Simulation summary

We ran r2SCAN + SOC on holes in In2AlAsSe3 in Cm (remark: The undoped crystal's own electrons and holes change the coefficient by 10 μV/K or more up to 10¹⁸ per cm³ at 900 K, and the second set's often at heavier doping and lower temperature too. Those values hang on the gap, and on giving electrons and holes the same relaxation time. r2SCAN usually makes a gap too narrow. HSE06 gives these bands a gap of 1.36 eV) and found that its Seebeck coefficient α for a doping density of 1e+18/cm³ at 300 K is 588 uV/K, its Seebeck coefficient α for a doping density of 1e+19/cm³ at 300 K is 390 uV/K, its Seebeck coefficient α for a doping density of 1e+20/cm³ at 300 K is 195 uV/K and its Seebeck coefficient α for a doping density of 1e+21/cm³ at 300 K is 38 uV/K. We ran r2SCAN + SOC on holes in BaCaAs$_{2}$O$_{7}$ in P$\bar{1}$ (remark: The holes are so heavy that they may hop rather than move in bands, which the calculation assumes) and found that its Seebeck coefficient α for a doping density of 1e+18/cm³ at 300 K is 748 uV/K, its Seebeck coefficient α for a doping density of 1e+19/cm³ at 300 K is 550 uV/K, its Seebeck coefficient α for a doping density of 1e+20/cm³ at 300 K is 352 uV/K and its Seebeck coefficient α for a doping density of 1e+21/cm³ at 300 K is 158 uV/K. When holes in olivine LiScGeO$_{4}$ is calculated with HSE06 + SOC, the Seebeck coefficient α for a doping density of 1e+18/cm³ at 300 K is 682 uV/K, the Seebeck coefficient α for a doping density of 1e+19/cm³ at 300 K is 484 uV/K, the Seebeck coefficient α for a doping density of 1e+20/cm³ at 300 K is 289 uV/K and the Seebeck coefficient α for a doping density of 1e+21/cm³ at 300 K is 120 uV/K. We ran HSE06 + SOC on electrons in Hg$_{4}$Te$_{3}$Se in Pmn2$_{1}$ and found that its Seebeck coefficient α for a doping density of 1e+18/cm³ at 300 K is -96 uV/K and its Seebeck coefficient α for a doping density of 1e+19/cm³ at 300 K is -44 uV/K. We ran r2SCAN + SOC on electrons in (H$_{3}$O)LiSO$_{4}$ in Pna2$_{1}$ and found that its Seebeck coefficient α for a doping density of 1e+18/cm³ at 300 K is -425 uV/K, its Seebeck coefficient α for a doping density of 1e+19/cm³ at 300 K is -233 uV/K and its Seebeck coefficient α for a doping density of 1e+20/cm³ at 300 K is -79 uV/K. When electrons in HP-KB$_{3}$O$_{5}$ in C2/c is calculated with r2SCAN + SOC, the Seebeck coefficient α for a doping density of 1e+18/cm³ at 300 K is -437 uV/K, the Seebeck coefficient α for a doping density of 1e+19/cm³ at 300 K is -243 uV/K and the Seebeck coefficient α for a doping density of 1e+20/cm³ at 300 K is -86 uV/K. We ran HSE06 + SOC on electrons in LiMoS$_{2}$ in P$\bar{1}$ and found that its Seebeck coefficient α for a doping density of 1e+18/cm³ at 300 K is -609 uV/K, its Seebeck coefficient α for a doping density of 1e+19/cm³ at 300 K is -412 uV/K, its Seebeck coefficient α for a doping density of 1e+20/cm³ at 300 K is -222 uV/K and its Seebeck coefficient α for a doping density of 1e+21/cm³ at 300 K is -87 uV/K. We ran HSE06 + SOC on holes in corundum-type In$_{2}$O$_{3}$ in R$\bar{3}$c and found that its Seebeck coefficient α for a doping density of 1e+18/cm³ at 300 K is 820 uV/K, its Seebeck coefficient α for a doping density of 1e+19/cm³ at 300 K is 622 uV/K, its Seebeck coefficient α for a doping density of 1e+20/cm³ at 300 K is 424 uV/K and its Seebeck coefficient α for a doping density of 1e+21/cm³ at 300 K is 229 uV/K. We ran r2SCAN + SOC on holes in Na3Ca2TaO6 in Fddd and found that its Seebeck coefficient α for a doping density of 1e+18/cm³ at 300 K is 743 uV/K, its Seebeck coefficient α for a doping density of 1e+19/cm³ at 300 K is 545 uV/K, its Seebeck coefficient α for a doping density of 1e+20/cm³ at 300 K is 348 uV/K and its Seebeck coefficient α for a doping density of 1e+21/cm³ at 300 K is 163 uV/K. We ran r2SCAN + SOC on electrons in Ba2BN2F in Pnma and found that its Seebeck coefficient α for a doping density of 1e+18/cm³ at 300 K is -518 uV/K, its Seebeck coefficient α for a doping density of 1e+19/cm³ at 300 K is -325 uV/K, its Seebeck coefficient α for a doping density of 1e+20/cm³ at 300 K is -168 uV/K and its Seebeck coefficient α for a doping density of 1e+21/cm³ at 300 K is -67 uV/K. When holes in Ca$_{2}$MgBi$_{2}$ in Cmc2$_{1}$ is calculated with r2SCAN + SOC (remark: The undoped crystal's own electrons and holes change the coefficient by 10 μV/K or more up to 10¹⁸ per cm³ at 300 K, up to 10¹⁹ at 600 K and up to 10¹⁹ at 900 K, and the second set's often at heavier doping and lower temperature too. Those values, of which some even have their sign reversed, hang on the gap, and on giving electrons and holes the same relaxation time. r2SCAN usually makes a gap too narrow. HSE06 gives these bands a gap of 0.20 eV), the Seebeck coefficient α for a doping density of 1e+18/cm³ at 300 K is 252 uV/K, the Seebeck coefficient α for a doping density of 1e+19/cm³ at 300 K is 116 uV/K and the Seebeck coefficient α for a doping density of 1e+20/cm³ at 300 K is 49 uV/K. When holes in C$_{10}$H$_{26}$IKN$_{2}$O$_{6}$ in P$\bar{1}$ is calculated with HSE06 + SOC (remark: The holes are so heavy that they may hop rather than move in bands, which the calculation assumes), the Seebeck coefficient α for a doping density of 1e+18/cm³ at 300 K is 726 uV/K, the Seebeck coefficient α for a doping density of 1e+19/cm³ at 300 K is 528 uV/K, the Seebeck coefficient α for a doping density of 1e+20/cm³ at 300 K is 330 uV/K and the Seebeck coefficient α for a doping density of 1e+21/cm³ at 300 K is 138 uV/K.